We ran PBE0 on a hydrogen–vacancy defect pair (H$_\text{i}$–V$_\text{O}$) in monoclinic HfO$_{2}$ and found that its pair binding energy (positive if bound) for V$_\text{O}^{+2}$ + H$_\text{i}^{+1}$ -> (V$_\text{O}$–H$_\text{i}$)$^{+3}$ is -0.25 eV, its pair binding energy (positive if bound) for V$_\text{O}^{0}$ + H$_\text{i}^{-1}$ -> (V$_\text{O}$–H$_\text{i}$)$^{-1}$ is 0.75 eV and its pair binding energy (positive if bound) for V$_\text{O}^{-1}$ + H$_\text{i}^{-1}$ -> (V$_\text{O}$–H$_\text{i}$)$^{-2}$ is 0.63 eV. When Si on Zr's site next to Si on Zr's site in monoclinic ZrO2 (space group P21/c) is calculated with PBE0 (remark: a level of Si_Zr–Si_Zr may be missing), the pair binding energy (positive if bound) for Si$_\text{Zr}^{0}$ + Si$_\text{Zr}^{+1}$ -> (Si$_\text{Zr}$–Si$_\text{Zr}$)$^{+1}$ is 0.93 eV and the pair binding energy (positive if bound) for Si$_\text{Zr}^{0}$ + Si$_\text{Zr}^{0}$ -> (Si$_\text{Zr}$–Si$_\text{Zr}$)$^{0}$ is 0.79 eV. We ran HSE06 on a lithium–magnesium defect pair (Li$_\text{i}$–Mg$_\text{Si}$) in low quartz (SiO$_{2}$) (remark: the host may rearrange around Mg_Si(0)) and found that its pair binding energy (positive if bound) for Mg$_\text{Si}^{0}$ + Li$_\text{i}^{+1}$ -> (Mg$_\text{Si}$–Li$_\text{i}$)$^{+1}$ is 0.72 eV. We ran r²SCAN on a zirconium–nitrogen defect pair (Zr$_\text{Al}$–N$_\text{O}$) in corundum (Al$_{2}$O$_{3}$) and found that its pair binding energy (positive if bound) for N$_\text{O}^{+1}$ + Zr$_\text{Al}^{+1}$ -> (N$_\text{O}$–Zr$_\text{Al}$)$^{+2}$ is -0.28 eV, its pair binding energy (positive if bound) for N$_\text{O}^{0}$ + Zr$_\text{Al}^{+1}$ -> (N$_\text{O}$–Zr$_\text{Al}$)$^{+1}$ is 0.14 eV, its pair binding energy (positive if bound) for N$_\text{O}^{-1}$ + Zr$_\text{Al}^{+1}$ -> (N$_\text{O}$–Zr$_\text{Al}$)$^{0}$ is 0.98 eV, its pair binding energy (positive if bound) for N$_\text{O}^{-1}$ + Zr$_\text{Al}^{0}$ -> (N$_\text{O}$–Zr$_\text{Al}$)$^{-1}$ is 0.18 eV and its pair binding energy (positive if bound) for N$_\text{O}^{-1}$ + Zr$_\text{Al}^{-1}$ -> (N$_\text{O}$–Zr$_\text{Al}$)$^{-2}$ is -0.56 eV.